DFT results

| crystal | space group | case | theory | average potential for magnesium uptake down to 0.05 V [V] | magnesium storage capacity with a lower cutoff voltage of 0.05 V [mAh/g] | ΔV/V (Mg half-cell, discharged to 0.05 V) [%] |
|---|---|---|---|---|---|---|
| ZrMoPd6 | P63/mmc | metal: Mg, role: anode | r2SCAN | 0.22 | 914 | 233 |